DFT (r2SCAN) gives the (100) surface of DyAgTe2 (space group P-421m) (3.5 Å film) a total magnetic moment per atom of 1.23 Bohr magnetons per atom.
r2SCAN+rVV10 gives triclinic C11H14N4O7 (space group P-1, #2) a formation energy relative to the convex hull of 456 meV/atom, an E_coh of 4.56 eV/atom and a density of 1.66 g/cm3.